Q: What does optB88-vdW give for Sr4As3PF4 [Cm, monoclinic] (remark: doubtful: it includes the strain energy of another functional's geometry)?
A: The enthalpy of mixing ΔH_mix from the Cmcm end members SrAsF and SrPF is 4.660 meV per atom.